Computed values

r²SCAN shifted to the HSE06 gap run on Ba₆Zn₆HfS₁₄ (space group I4/mcm) finished: refractive index n (λ → ∞) = 2.30, high-frequency relative permittivity = 5.28, refractive index n (λ = 589 nm) = 2.41, birefringence Δn at long wavelengths = 0.059, Δn at 589 nm = 0.073, Abbe number = 15
HSE06 run on Cu₂Cd₀.₂Zn₀.₈GeTe₄ (space group I-42m), disordered solid solution finished: computed Eg (with SOC) = 0.28 eV, computed Eg^dir = 0.57 eV, computed bowing constant of the band gap = 0.04 eV
r²SCAN run on Sr₂MgIr₃Sn₄ (space group P-4m2) finished: C_abs/V of a small sphere in water (400–700 nm) = 28 μm²/μm³, C_abs/V of a small sphere in water (700–1350 nm) = 6.3 μm²/μm³
r²SCAN+rVV10 run on C₁₄H₁₂N₂O₄Pb (space group P-1) finished: number of electrons in occupied 2p states per N atom = 4.1, N 2p-band center vs. VBM (occupied states) = -5.80 eV, number of electrons in occupied 1s states per H atom = 0.6, H 1s-band center vs. VBM (occupied states) = -6.50 eV, number of electrons in occupied 6s states per Pb atom = 1.9, Pb 6s-band center vs. VBM (occupied states) = -5.98 eV